When NbTaMnO6 in P21212 is calculated with derived from displacements and Berry phases for the dielectric response (r2SCAN+U), the ω_min of the polar optical modes is 141 cm^-1.